Simulation summary

crystal	space group	observed	method	result
full-Heusler LiPd2Si	-	-	PBEsol, harmonic, at constant volume	constant-volume heat capacity at 298 K (PBEsol, harmonic approximation) 87.6 J/(mol K)
RbKBr2	P4/mmm	-	DFT-PBEsol	isotropically averaged linear thermal expansion coefficient (TEC) at room temperature 40.51 ×10⁻⁶ K⁻¹; average Grüneisen parameter at room temperature 1.648; Cp at room temperature 104.44 J/(mol K); S(298.15 K) 206.28 J/(mol K)
tetragonal LaYB4C4	P4/m	-	PBEsol, quasi-harmonic to first order, at constant pressure, with the electrons' part, if any	isobaric heat capacity Cp at room temperature (PBEsol) 147 J/(mol K)
cubic CoAsS	P2_13	CoAsS (cobaltite, Pca21): heat capacity = 68.7 J/(mol K)	DFT-PBEsol	lowest optical phonon frequency at Γ (imaginary shown as negative) 159.0 1/cm; isotropically averaged linear thermal expansion coefficient (TEC) at room temperature 7.653 ×10⁻⁶ K⁻¹; average Grüneisen parameter at room temperature 1.418; Cp at room temperature 65.22 J/(mol K); S(298.15 K) 65.01 J/(mol K)
Ru3OsAl8	Immm	-	DFT-PBEsol	isotropically averaged linear thermal expansion coefficient (TEC) at room temperature 8.050 ×10⁻⁶ K⁻¹; average Grüneisen parameter at room temperature 1.712; Cp at room temperature 262.1 J/(mol K); S(298.15 K) 268.4 J/(mol K)
filled skutterudite YFe4P12	-	-	r²SCAN, harmonic	ratio of the frequencies just above and just below the lowest phonon gap in r2SCAN (1 for a gapless spectrum) 1; E_ZPE (r2SCAN) 56.5 meV per atom; r2SCAN vibrational entropy at 298 K 330 J/(mol K)
tetragonal TaMo2	I4/mmm	-	DFT-PBEsol	lowest optical phonon frequency at Γ (imaginary shown as negative) 168.0 1/cm; isotropically averaged linear thermal expansion coefficient (TEC) at room temperature 4.856 ×10⁻⁶ K⁻¹; CTE perpendicular to c at room temperature 4.829 ×10⁻⁶ K⁻¹; linear thermal expansion coefficient parallel to the c axis at room temperature 4.911 ×10⁻⁶ K⁻¹; average Grüneisen parameter at room temperature 1.552; Cp at room temperature 71.10 J/(mol K)
orthorhombic NiCu2	Immm	-	DFT-PBEsol	lowest optical phonon frequency at Γ (imaginary shown as negative) 166.1 1/cm; isotropically averaged linear thermal expansion coefficient (TEC) at room temperature 12.40 ×10⁻⁶ K⁻¹; average Grüneisen parameter at room temperature 1.951; Cp at room temperature 72.30 J/(mol K); S(298.15 K) 88.47 J/(mol K)
tetragonal SrS3	P-42_1m	-	PET-OMAD, quasi-harmonic to first order, at constant pressure (on a structure that the potential relaxed and DFT didn't)	heat capacity at constant pressure at 300 K by a learned potential 94.4 J/(mol K)
Mn4AlB4	Immm	-	a learned potential, quasi-harmonic to first order, at constant pressure, on a structure that the potential relaxed and DFT didn't	heat capacity at constant pressure at 300 K by a learned potential 162.0 J/(mol K)
3R-InCuO2	-	-	DFT-PBEsol	isotropically averaged linear thermal expansion coefficient (TEC) at room temperature 3.874 ×10⁻⁶ K⁻¹; average Grüneisen parameter at room temperature 0.598; Cp at room temperature 80.88 J/(mol K); S(298.15 K) 97.44 J/(mol K)
triclinic ZnCo(PO4)(OH)	P-1	-	harmonic phonons (r²SCAN+U, with PBEsol+U's Born charges)	centroid of the r2SCAN+U phonon DOS 580 1/cm; maximum phonon frequency (r2SCAN+U) 3624 1/cm; phonon zero-point energy EZP from r2SCAN with a Hubbard U correction 107.9 meV per atom; vibrational heat capacity Cv at 298 K from r2SCAN+U harmonic phonons 144.9 J/(mol K)